Q: What does PBE+D3 give for Eu in No. 229?
A: The cell volume is 77.90 Å³ and the number of atoms in the cell is 2.

Task: estimate the optB86b-vdW result for InBO3 in R32.
Answer: cell volume (hexagonal axes) 163.2 Å³ and number of formula units Z 3

Q: What does HSE06 give for SrCaZr₂N₄ in No. 74?
A: The cell volume (32 atoms) is 442.2 Å³.

Task: estimate the PBEsol result for wurtzite MgSe in P63mc.
Answer: cell volume (4 atoms) 104.6 Å³ and volume per atom 26.14 Å³

Task: estimate the r²SCAN result for Zr2MoC3 in P-3m1.
Answer: cell volume 72.06 Å³ and number of atoms in the cell 6

Q: What does SevenNet-0 (machine-learned potential) give for GaInO₃ in No. 155?
A: The cell volume (hexagonal axes, Z = 6) is 348.6 Å³.

Q: What does PBEsol give for LiZnSb in No. 216?
A: The cell volume (12 atoms) is 250.5 Å³ and the volume per atom is 20.88 Å³.

Q: What does LDA give for CuO in P42/mmc?
A: The cell volume is 41.06 Å³ and the number of formula units Z is 2.

Q: What does LDA give for Ta₃N₂ in No. 167?
A: The cell volume (hexagonal axes) is 358.7 Å³ and the number of atoms in the cell is 30.

Q: What does r²SCAN give for Li₂CdZn₂SnS₆ in No. 81?
A: The cell volume (Z = 2) is 520.1 Å³ and the volume per atom is 21.67 Å³.

Task: estimate the LDA result for ScNiCuZn in No. 216.
Answer: cell volume (16 atoms) 209.8 Å³

Task: estimate the r2SCAN+rVV10 result for stannite Cu₂HgGeTe₄.
Answer: cell volume 450.7 Å³ and number of atoms in the cell 16

Task: estimate the r²SCAN result for Ti₅Mn₄Fe in No. 123 (remark: doubtful).
Answer: cell volume (10 atoms) 135.9 Å³

Q: What does LDA give for Pb₃Cd₂S₅ in No. 139?
A: The cell volume (Z = 2) is 452.7 Å³.

Task: estimate the PBEsol result for GaBi in P4/nmm.
Answer: cell volume 102.9 Å³ and number of atoms in the cell 4

Task: estimate the SevenNet-0 (machine-learned potential) result for SnGeO₄ in No. 65.
Answer: cell volume 133.8 Å³, number of formula units Z 2 and volume per atom 11.15 Å³

Task: estimate the r²SCAN result for Hf₂TiNbGa₂ in No. 131.
Answer: cell volume (12 atoms) 217.8 Å³ and volume per atom 18.15 Å³

Q: What does HSE06 give for RbCO₂N₄ in No. 15?
A: The cell volume (64 atoms) is 969.6 Å³.

Task: estimate the r²SCAN result for Mg₃RuO₆ in No. 148.
Answer: cell volume (hexagonal axes, Z = 6) 640.8 Å³

Q: What does LDA give for TaSbO₅ in No. 6?
A: The cell volume (Z = 1) is 94.81 Å³.

Q: What does PBE give for BiTe in No. 225?
A: The cell volume (Z = 4) is 275.0 Å³.

Task: estimate the AM05 result for ZrCuAg in No. 107.
Answer: cell volume (Z = 2) 99.82 Å³

Q: What does r²SCAN give for Ti₂MoHg in No. 123?
A: The cell volume (Z = 1) is 68.24 Å³.

Q: What does r2SCAN+D3(BJ) give for AsAgSe₂ in No. 166?
A: The cell volume (hexagonal axes) is 251.8 Å³, the number of formula units Z is 3 and the volume per atom is 20.98 Å³.

Q: What does PBE give for Nd₃Co₃GaAl₈ in No. 221?
A: The cell volume (15 atoms) is 268.6 Å³.

Q: What does vdW-DF3-opt2 give for cubic perovskite KMgF₃?
A: The cell volume (5 atoms) is 63.85 Å³ and the volume per atom is 12.77 Å³.

Q: What does r²SCAN give for BiTlF6 in Fm-3m?
A: The cell volume (Z = 4) is 690.3 Å³.

Task: estimate the PBEsol result for TiNbSb in No. 139.
Answer: cell volume (12 atoms) 227.5 Å³

Q: What does HSE06 give for LiCuMn3Se4 in P-43m?
A: The cell volume is 210.2 Å³, the number of atoms in the cell is 9 and the volume per atom is 23.36 Å³.

Task: estimate the PBEsol result for CsTlCu₂Br₄ in No. 23.
Answer: cell volume (Z = 2) 531.8 Å³

Q: What does r2SCAN+rVV10 give for TlVCl₃ in No. 194?
A: The cell volume (Z = 2) is 240.3 Å³.

Q: What does r²SCAN give for Gd₄Pt₂Au₇Ga₇ in No. 115?
A: The cell volume is 394.4 Å³, the number of atoms in the cell is 20 and the volume per atom is 19.72 Å³.